When Li3Ni7TiO11 [P1] is calculated with harmonic phonons (r2SCAN, with PBEsol+U's Born charges), the lowest Γ-point optical phonon frequency (r2SCAN, negative if imaginary) is 150 cm^-1, the highest zone-centre mode frequency from r²SCAN, neglecting LO–TO splitting is 642 cm^-1, the minimum r2SCAN phonon frequency at cell-doubling zone-boundary points (negative if imaginary) is 82 cm^-1, the frequency of the most unstable phonon mode from r2SCAN (negative, or 0 if all modes are stable) is 0 cm^-1, the highest lattice vibrational frequency from the r2SCAN meta-GGA is 658 cm^-1 and the first moment of the normalized r2SCAN phonon density of states is 342 cm^-1.

We ran r2SCAN, harmonic on YIr₃B [Pm3̄m] and found that its lowest Γ-point optical phonon frequency (r2SCAN, negative if imaginary) is 83 cm^-1, its highest zone-centre mode frequency from r²SCAN, neglecting LO–TO splitting is 565 cm^-1, its minimum r2SCAN phonon frequency at cell-doubling zone-boundary points (negative if imaginary) is 73 cm^-1, its frequency of the most unstable phonon mode from r2SCAN (negative, or 0 if all modes are stable) is 0 cm^-1, its highest lattice vibrational frequency from the r2SCAN meta-GGA is 714 cm^-1 and its first moment of the normalized r2SCAN phonon density of states is 230 cm^-1.

When YB12 [Fm-3m] is calculated with r2SCAN+rVV10, harmonic, the lowest Γ-point optical phonon frequency (r2SCAN, negative if imaginary) is 191 cm^-1, the highest zone-centre mode frequency from r²SCAN, neglecting LO–TO splitting is 1058 cm^-1, the minimum r2SCAN phonon frequency at cell-doubling zone-boundary points (negative if imaginary) is 181 cm^-1, the frequency of the most unstable phonon mode from r2SCAN (negative, or 0 if all modes are stable) is 0 cm^-1, the highest lattice vibrational frequency from the r2SCAN meta-GGA is 1058 cm^-1 and the first moment of the normalized r2SCAN phonon density of states is 631 cm^-1.

When Fe₃Cu₃Zn₂ [P4/mmm] is calculated with r2SCAN, harmonic, the lowest Γ-point optical phonon frequency (r2SCAN, negative if imaginary) is 88 cm^-1, the highest zone-centre mode frequency from r²SCAN, neglecting LO–TO splitting is 279 cm^-1, the minimum r2SCAN phonon frequency at cell-doubling zone-boundary points (negative if imaginary) is 46 cm^-1, the frequency of the most unstable phonon mode from r2SCAN (negative, or 0 if all modes are stable) is 0 cm^-1, the highest lattice vibrational frequency from the r2SCAN meta-GGA is 299 cm^-1 and the first moment of the normalized r2SCAN phonon density of states is 174 cm^-1.